First-principles data

When Cl6In2LiTi (No. 2) is calculated with r2SCAN+U, the magnitude of the In quadrupole coupling constant is 24.7 MHz, the frequency of the uppermost In NQR line is 3.96 MHz, the EFG Vzz (Ti) is 7.51 ×10²¹ V/m², the η of the EFG at Ti is 0.06, the magnitude of the Ti quadrupole coupling constant is 44.8 MHz and the frequency of the uppermost Ti NQR line is 9.61 MHz.

When Cu2LaNi (No. 2) is calculated with r2SCAN meta-GGA, the magnitude of the Ni quadrupole coupling constant is 26.7 MHz and the frequency of the uppermost Ni NQR line is 13.7 MHz.

When Ba2BiO9ScTi2 (No. 65) is calculated with r2SCAN meta-GGA, the magnitude of the Bi quadrupole coupling constant is 35.7 MHz, the frequency of the uppermost Bi NQR line is 5.96 MHz, the EFG Vzz (Sc) is -5.08 ×10²¹ V/m², the η of the EFG at Sc is 0.52, the magnitude of the Sc quadrupole coupling constant is 27.0 MHz and the frequency of the uppermost Sc NQR line is 5.63 MHz.

When Cr2HfS6Sc (No. 146) is calculated with r2SCAN meta-GGA, the magnitude of the Hf quadrupole coupling constant is 41.2 MHz and the frequency of the uppermost Hf NQR line is 8.82 MHz.

When CuLaSe3Sn (No. 11) is calculated with r2SCAN+rVV10, the magnitude of the Cu quadrupole coupling constant is 10.0 MHz, the frequency of the uppermost Cu NQR line is 5.28 MHz, the EFG Vzz (Sn) is -8.47 ×10²¹ V/m² and the η of the EFG at Sn is 0.01.

We ran r2SCAN+rVV10 on Cl2NpRb2S2 (No. 139) and found that its magnitude of the S quadrupole coupling constant is 3.05 MHz, its frequency of the uppermost S NQR line is 1.52 MHz, its EFG Vzz (Cl) is 2.48 ×10²¹ V/m², its η of the EFG at Cl is 0.22, its magnitude of the Cl quadrupole coupling constant is 4.90 MHz and its frequency of the uppermost Cl NQR line is 2.47 MHz.

We ran r2SCAN+rVV10 on AsTe4V (No. 12) and found that its magnitude of the As quadrupole coupling constant is 41.8 MHz and its frequency of the uppermost As NQR line is 23.5 MHz.

When BiScSe (No. 129) is calculated with r2SCAN+rVV10, the magnitude of the Sc quadrupole coupling constant is 5.59 MHz, the frequency of the uppermost Sc NQR line is 1.20 MHz, the EFG Vzz (Se) is -2.01 ×10²¹ V/m² and the η of the EFG at Se is 0.00.

We ran r2SCAN meta-GGA on MoNi2Pd (No. 47) and found that its magnitude of the Ni quadrupole coupling constant is 14.6 MHz, its frequency of the uppermost Ni NQR line is 7.31 MHz, its EFG Vzz (Pd) is 8.04 ×10²¹ V/m², its η of the EFG at Pd is 0.32, its magnitude of the Pd quadrupole coupling constant is 128 MHz and its frequency of the uppermost Pd NQR line is 37.7 MHz.

We ran r2SCAN+rVV10 on Cl2Cs2F2Pd (No. 65) and found that its magnitude of the Cl quadrupole coupling constant is 34.2 MHz, its frequency of the uppermost Cl NQR line is 17.1 MHz, its EFG Vzz (F) is 15.2 ×10²¹ V/m² and its η of the EFG at F is 0.12.

We ran r2SCAN meta-GGA on IrLaO6Sc (No. 163) and found that its magnitude of the Sc quadrupole coupling constant is 8.75 MHz, its frequency of the uppermost Sc NQR line is 1.87 MHz, its EFG Vzz (O) is 7.54 ×10²¹ V/m², its η of the EFG at O is 0.12, its magnitude of the O quadrupole coupling constant is 4.67 MHz and its frequency of the uppermost O NQR line is 1.40 MHz.

We ran r2SCAN meta-GGA on SrCu4In2 (I4/mcm) and found that its magnitude of the Cu quadrupole coupling constant is 14.8 MHz, its frequency of the uppermost Cu NQR line is 7.54 MHz, its EFG Vzz (In) is 9.14 ×10²¹ V/m², its η of the EFG at In is 0.15, its magnitude of the In quadrupole coupling constant is 171 MHz and its frequency of the uppermost In NQR line is 28.4 MHz.

We ran r2SCAN meta-GGA on AlRuY4 (No. 15) and found that its magnitude of the Al quadrupole coupling constant is 6.85 MHz and its frequency of the uppermost Al NQR line is 1.96 MHz.

When La2NiIr4As3 (P-4m2) is calculated with r2SCAN meta-GGA, the magnitude of the Ni quadrupole coupling constant is 3.78 MHz and the frequency of the uppermost Ni NQR line is 1.89 MHz.

When BaPdSc2Se4 (Cmcm) is calculated with r2SCAN meta-GGA, the magnitude of the Sc quadrupole coupling constant is 7.19 MHz and the frequency of the uppermost Sc NQR line is 1.48 MHz.

We ran r2SCAN+rVV10 on CsRbSnSe3 (C2/m) and found that its magnitude of the Rb quadrupole coupling constant is 5.12 MHz, its frequency of the uppermost Rb NQR line is 2.85 MHz, its EFG Vzz (Sn) is -12.9 ×10²¹ V/m² and its η of the EFG at Sn is 0.82.

We ran r2SCAN meta-GGA on Ni2InAl (P63/mmc) and found that its magnitude of the In quadrupole coupling constant is 134 MHz, its frequency of the uppermost In NQR line is 22.3 MHz, its EFG Vzz (Al) is 4.61 ×10²¹ V/m², its η of the EFG at Al is 0.00, its magnitude of the Al quadrupole coupling constant is 16.3 MHz and its frequency of the uppermost Al NQR line is 4.90 MHz.

We ran r2SCAN meta-GGA on BaCaPd2 (Amm2) and found that its magnitude of the Ca quadrupole coupling constant is 1.68 MHz and its frequency of the uppermost Ca NQR line is 0.350 MHz.

When AuLaSe3Sr (No. 63) is calculated with r2SCAN+rVV10, the magnitude of the La quadrupole coupling constant is 12.0 MHz and the frequency of the uppermost La NQR line is 2.55 MHz.

When EuO8P2Tc (No. 12) is calculated with r2SCAN meta-GGA, the magnitude of the Tc quadrupole coupling constant is 17.0 MHz, the frequency of the uppermost Tc NQR line is 2.83 MHz, the EFG Vzz (P) is -2.38 ×10²¹ V/m² and the η of the EFG at P is 0.13.

When Cl6CuMg2 (No. 12) is calculated with r2SCAN+U+rVV10, the magnitude of the Mg quadrupole coupling constant is 3.59 MHz and the frequency of the uppermost Mg NQR line is 1.05 MHz.

We ran r2SCAN meta-GGA on BiPt2Zr2 (No. 127) and found that its magnitude of the Bi quadrupole coupling constant is 56.3 MHz and its frequency of the uppermost Bi NQR line is 9.38 MHz.

When Br6KNa2Rb3 (No. 12) is calculated with r2SCAN+rVV10, the magnitude of the Na quadrupole coupling constant is 0.531 MHz and the frequency of the uppermost Na NQR line is 0.268 MHz.

When CaNiRhGa2 (I-4m2) is calculated with r2SCAN meta-GGA, the magnitude of the Ni quadrupole coupling constant is 0.870 MHz, the frequency of the uppermost Ni NQR line is 0.435 MHz, the EFG Vzz (Rh) is 0.55 ×10²¹ V/m², the η of the EFG at Rh is 0.00, the EFG Vzz (Ga) is -2.78 ×10²¹ V/m² and the η of the EFG at Ga is 0.09.

We ran r2SCAN+rVV10 on LiPaSe4Zr (No. 74) and found that its magnitude of the Zr quadrupole coupling constant is 13.1 MHz and its frequency of the uppermost Zr NQR line is 3.93 MHz.

We ran r2SCAN+rVV10 on C11H14ClNO2 (No. 4) and found that its magnitude of the Cl quadrupole coupling constant is 68.5 MHz and its frequency of the uppermost Cl NQR line is 34.3 MHz.

When HfMgSc6 (No. 123) is calculated with r2SCAN meta-GGA, the magnitude of the Hf quadrupole coupling constant is 295 MHz and the frequency of the uppermost Hf NQR line is 63.2 MHz.

We ran r2SCAN+rVV10 on C12H10O2S2 (No. 14) and found that its magnitude of the S quadrupole coupling constant is 26.9 MHz and its frequency of the uppermost S NQR line is 13.7 MHz.

We ran r2SCAN meta-GGA on ZrVIr (Imma) and found that its magnitude of the V quadrupole coupling constant is 3.60 MHz and its frequency of the uppermost V NQR line is 0.769 MHz.

When CuNi5Sb2 (No. 139) is calculated with r2SCAN meta-GGA, the magnitude of the Sb quadrupole coupling constant is 37.0 MHz and the frequency of the uppermost Sb NQR line is 10.1 MHz.

We ran r2SCAN+rVV10 on C10H10Br4Cl2N2O2U (P-1) and found that its magnitude of the Cl quadrupole coupling constant is 70.5 MHz and its frequency of the uppermost Cl NQR line is 35.6 MHz.

We ran r2SCAN+U on LaMnO6Po (No. 15) and found that its magnitude of the Mn quadrupole coupling constant is 31.5 MHz, its frequency of the uppermost Mn NQR line is 9.32 MHz, its EFG Vzz (Po) is 14.9 ×10²¹ V/m² and its η of the EFG at Po is 0.12.